First-principles data

Formula	Space group	Functional	Result
LiP5	Pna21	DFT-r2SCAN	elastic constant (C11) 85.9 GPa; elastic constant (C12) 19.8 GPa; elastic constant (C13) 16.7 GPa; elastic constant (C22) 56.1 GPa; elastic constant (C23) 9.5 GPa; elastic constant (C33) 144 GPa
Ca2MnN3	P-1	DFT-r2SCAN	elastic constant (C24) 6.4 GPa; elastic constant (C25) -2.1 GPa; elastic constant (C26) 6.5 GPa; elastic constant (C34) 17.1 GPa; elastic constant (C35) 7.3 GPa; elastic constant (C36) 1.8 GPa